Q: What does r2SCAN give for Hf$_5$MnN$_6$ (space group C2/m)?
A: The total magnetic moment per atom is 0.00 μB/atom.

Task: estimate the vdW-DF2 result for Mo$_3$S$_8$V (space group P$\bar{6}$m2) ((0001)-plane biaxial strain: -1.5%).
Answer: total magnetic moment per atom 0.08 μB/atom

Task: estimate the r2SCAN result for GdH$_3$O$_{12}$S$_3$ (space group P6$_3$).
Answer: total magnetic moment per atom 0.37 μB/atom

Task: estimate the r2SCAN result for Co$_8$GeSc$_3$ (space group R3m).
Answer: total magnetic moment per atom 0.92 μB/atom

Q: What does r2SCAN give for As$_2$BaNb$_2$O$_{11}$ (space group R$\bar{3}$m)?
A: The total magnetic moment per atom is 0.00 μB/atom.

Q: What does r²SCAN+U give for As$_2$Co$_2$EuO$_8$ (space group R$\bar{3}$)?
A: The total magnetic moment per atom is 0.08 μB/atom.

Q: What does r²SCAN+rVV10 give for IrLi$_2$Rh (space group P$\bar{6}$m2) (remark: the magnetic order is undecided)?
A: The total magnetic moment per atom is 0.07 μB/atom.

Task: estimate the PBEsol result for CrF$_6$Tl (space group R$\bar{3}$).
Answer: total magnetic moment per atom 0.38 μB/atom

Q: What does HSE06 give for KBaSrLaTi<sub>4</sub>O<sub>12</sub> (space group Amm2, orthorhombic)?
A: The total magnetic moment per atom is 0.00 μB/atom.

Q: What does r2SCAN give for Ni$_5$Pa (space group P6/mmm) (remark: the magnetic order is undecided)?
A: The total magnetic moment per atom is 0.12 μB/atom.

Q: What does r2SCAN give for GdO$_2$Y (space group R$\bar{3}$m)?
A: The total magnetic moment per atom is 0.00 μB/atom.

Q: What does r2SCAN give for In$_3$O$_6$W (space group Ia$\bar{3}$d)?
A: The total magnetic moment per atom is 0.00 μB/atom.

Task: estimate the AM05 result for CrHfNaTe$_4$ (space group Cm).
Answer: total magnetic moment per atom 0.43 μB/atom

Task: estimate the r2SCAN result for Hf$_4$La$_3$N$_3$ (space group P2$_1$/m) (remark: the magnetic order is undecided).
Answer: total magnetic moment per atom 0.01 μB/atom

Task: estimate the r2SCAN result for CoPd$_2$Ti (space group P4/mmm).
Answer: total magnetic moment per atom 0.20 μB/atom

Task: estimate the r²SCAN+U+rVV10 result for Ag1 Br4 Co1 Na1 (space group I-4).
Answer: total magnetic moment per atom 0.43 μB/atom

Task: estimate the r2SCAN result for FeNi$_2$Re (space group P4/mmm) (remark: the magnetic order is undecided).
Answer: total magnetic moment per atom 0.00 μB/atom

Q: What does r2SCAN give for Mg$_6$N$_4$O$_5$TaTi$_2$ (space group P$\bar{3}$m1)?
A: The total magnetic moment per atom is 0.00 μB/atom.

Task: estimate the r2SCAN result for Ba$_2$F$_2$OSe$_2$V$_2$ (space group I4/mmm) (uniaxially strained by +1.5% along [100]) (remark: not the ground state; doubtful: two programs disagree under PBEsol).
Answer: total magnetic moment per atom 0.67 μB/atom

Task: estimate the r2SCAN result for V$_4$WZr (space group F$\bar{4}$3m).
Answer: total magnetic moment per atom 0.08 μB/atom

Q: What does r2SCAN give for AlGd$_3$MgS$_7$ (space group P6$_3$)?
A: The total magnetic moment per atom is 0.00 μB/atom.

Task: estimate the r2SCAN result for Cu5O4(AsO4)2 (space group P-1).
Answer: total magnetic moment per atom 0.00 μB/atom

Task: estimate the r²SCAN+rVV10 result for C$_{16}$H$_{12}$CoN$_6$S$_2$ (space group C2/c).
Answer: total magnetic moment per atom 0.08 μB/atom

Task: estimate the r2SCAN result for CeIr3Si2 (space group Imma) (remark: the magnetic order is undecided).
Answer: total magnetic moment per atom 0.14 μB/atom

Task: estimate the r²SCAN+rVV10 result for F$_7$GeSc (space group Imma).
Answer: total magnetic moment per atom 0.00 μB/atom

Task: estimate the r2SCAN result for CTaTi (space group P3m1).
Answer: total magnetic moment per atom 0.17 μB/atom

Task: estimate the AM05 result for the (110) O$_8$Ru$_3$Sr$_2$ surface (space group C2/m) (d$_{slab}$ = 10.8 Å).
Answer: total magnetic moment per atom 0.05 μB/atom

Task: estimate the r2SCAN result for InOTiZr$_2$ (space group P4/mmm).
Answer: total magnetic moment per atom 0.21 μB/atom

Task: estimate the r²SCAN+U result for F$_6$MgNa$_2$Ni (space group P2$_1$/c).
Answer: total magnetic moment per atom 0.00 μB/atom

Q: What does r²SCAN+rVV10 give for Cl$_6$HgNp$_2$ (space group C2/m)?
A: The total magnetic moment per atom is 0.00 μB/atom.

Q: What does HSE06 give for Sc$_2$SiTe (space group I4$_1$/amd)?
A: The total magnetic moment per atom is 0.00 μB/atom.

Q: What does BEEF-vdW give for AuCoRh$_6$ (space group P4/mmm) (remark: not the ground state)?
A: The total magnetic moment per atom is 0.00 μB/atom.